Simulation summary

## Ti2W2AlC3 [P63/mmc]
r2SCAN, harmonic, at constant volume results
molar heat capacity at constant volume at 298 K (harmonic, r²SCAN): 146.4 J/(mol K)

## Ti3PbC [Cmcm]
PBEsol+DMFT at 600 K with a fixed double counting results
magnetic-ion contribution to the states at the poorer edge of the DMFT gap (0 if there is no gap or a wide band sets it): 0.00 %
electronic heat capacity coefficient by DMFT: 8.65 mJ/(mol K²)

## cubic Ca₅Ge₆Ni₆ [Im3̄m]
DFT (r2SCAN) results
energy above the ground-state hull: 31 meV/atom
cohesive energy Ec: 4.17 eV atom⁻¹
DOS at the Fermi level: 0.36 per eV per atom
band value of the electronic specific heat coefficient: 14.6 mJ/(mol K²)
ρ: 5.44 g/cm3

## monoclinic MgRb₂Se₆U₂ [C2/m]
r2SCAN+rVV10 results
energy above the ground-state hull: 18 meV/atom
cohesive energy Ec: 4.42 eV atom⁻¹
DOS at the Fermi level: 0.24 per eV per atom
band value of the electronic specific heat coefficient: 6.2 mJ/(mol K²)
ρ: 5.39 g/cm3
formation enthalpy with spin-orbit coupling: -1.542 eV atom⁻¹